Computed values

α-Ga2O3 (R-3c) | GGA-PBEsol | unit cell volume (hexagonal axes) 291.3 Å³ | number of atoms in the cell 30
BaVF$_{7}$ (No. 11) | PBE+U | unit cell volume (18 atoms) 260.1 Å³ | volume per atom 14.45 Å³
NaYSe2 (R-3m) | HSEsol | unit cell volume (hexagonal axes) 299.0 Å³ | number of atoms in the cell 12
MgZnSeTe (No. 160) | r²SCAN | unit cell volume (hexagonal axes) 332.6 Å³ | number of formula units Z 3
wurtzite ZnO (P63mc) | AM05 | unit cell volume (4 atoms) 47.22 Å³
Na$_{3}$Fe$_{5}$O$_{9}$ (No. 1) | r2SCAN+U | unit cell volume 236.6 Å³ | number of atoms in the cell 17
CaGaGeH (No. 156) | GGA-PBE | unit cell volume 72.40 Å³ | number of formula units Z 1
LaNi$_{2}$BiAs (No. 129) | SevenNet-l3i5 (machine-learned potential) | unit cell volume (10 atoms) 198.8 Å³
WPtGe (No. 62) | HSE (remark: doubtful: the cell's symmetry or starting geometry may have kept it from a lower structure) | unit cell volume (Z = 4) 181.1 Å³
Ni2PtAl3 (Cmmm) | HSE | unit cell volume (Z = 2) 152.4 Å³
Sr2Sb2O7 (Imma) | r²SCAN | unit cell volume 601.5 Å³ | number of atoms in the cell 44
Sr$_{2}$CaTi$_{3}$O$_{9}$ (No. 6) | GGA-PBEsol | unit cell volume 694.0 Å³ | number of atoms in the cell 60
YInSi$_{2}$O$_{7}$ (No. 5) | SevenNet-l3i5 (machine-learned potential) | unit cell volume (Z = 2) 283.0 Å³
Li2FeF4 (P21/c) | r2SCAN+U | unit cell volume 161.1 Å³ | number of formula units Z 2 | volume per atom 11.51 Å³
Mo$_{3}$CrN$_{4}$ (No. 164) | PET-OMat-S (machine-learned potential) | unit cell volume (8 atoms) 77.64 Å³
BiCuSb$_{14}$Te$_{24}$ (No. 8) | r2SCAN+rVV10 | unit cell volume 2592 Å³ | number of formula units Z 2
Ba$_{2}$NaAgCu$_{2}$O$_{4}$ (No. 2) | GGA-PBE | unit cell volume (10 atoms) 189.0 Å³
Sr$_{2}$Si$_{2}$I (No. 194) | r2SCAN+rVV10 | unit cell volume 282.5 Å³ | number of atoms in the cell 10
Ca$_{7}$MgGe$_{16}$O$_{40}$ (No. 1) | HSE | unit cell volume (Z = 1) 721.9 Å³ | volume per atom 11.28 Å³
Sr$_{2}$CoMnO$_{6}$ (No. 139) | r²SCAN | unit cell volume (20 atoms) 225.6 Å³
VTeSe (No. 156) | r2SCAN+rVV10 | unit cell volume (3 atoms) 70.08 Å³ | volume per atom 23.36 Å³
WMoSi$_{4}$ (No. 12) | PET-OMAD-S (machine-learned potential) | unit cell volume 159.9 Å³ | number of formula units Z 2
PbFe$_{2}$O$_{4}$ (No. 82) | r2SCAN+U | unit cell volume (14 atoms) 230.4 Å³
WReTe$_{4}$ (No. 2) | rev-vdW-DF2 | unit cell volume 311.5 Å³ | number of atoms in the cell 12